{"compound": "Mg4Te3O", "space_group": "P-43m", "method": "MACE-MPA-0 (machine-learned potential)", "conventional cell volume [Å³]": 211.6, "number of formula units Z": 1}
{"compound": "orthorhombic AlAgSeS", "space_group": "No. 24", "method": "vdW-DF-cx", "unit cell volume [Å³]": 366.7, "number of formula units Z": 4, "volume per atom [Å³]": 22.92}
{"compound": "orthorhombic GaInAu₂Te₄", "space_group": "No. 49", "method": "r²SCAN", "unit cell volume (16 atoms) [Å³]": 512.3, "volume per atom [Å³]": 32.02}
{"compound": "rocksalt lanthanum monotelluride", "method": "GGA-PBEsol", "unit cell volume [Å³]": 261.0, "number of atoms in the cell": 8}